Calculations on tetragonal HfFeCoSi2 [I-4m2] with r²SCAN yield a field gradient Vzz (Co) of 0.59 ×10²¹ V/m², a field gradient's asymmetry (Co) of 0.00, a quadrupole coupling size (Co) of 5.98 MHz, a highest NQR line (Co) of 1.28 MHz, a field gradient Vzz (Si) of 1.18 ×10²¹ V/m² and a field gradient's asymmetry (Si) of 0.70.